Simulation summary

PBE force theorem, Monte Carlo run on LiNi8 (I4/mmm, No. 139), transition: Curie finished: T_C from force-theorem J_ij = 308 K
PBE force theorem, Monte Carlo run on Mn3FeSb4 (Cmce, No. 64), transition: Curie finished: T_C from force-theorem J_ij = 348 K